Computed values

Compound, Symmetry, Functional, Ratio of POP to total scattering rate for electrons in the pristine crystal at T = 900 K [%], "Ratio of the maximum n-type power factor along the best axis to the worst-axis power factor at the same carrier concentration (AMSET, 900 K)", "(S²σ)_max along the best-performing axis (n-type, T = 900 K, AMSET) [μW/(cm K²)]", Electrical conductivity σ calculated with AMSET for 10¹⁹ cm⁻³ electron doping at 900 K [S/cm], AMSET carrier mobility at an n-type doping level of 10¹⁹ cm⁻³ and T = 900 K [cm²/(V s)]
1T-GeS2, P-3m1, "AMSET without the carriers' screening of phonons (r2SCAN's bands fitted to HSE06's, with spin-orbit coupling)", 88, 14.3, 42.9, 28, 17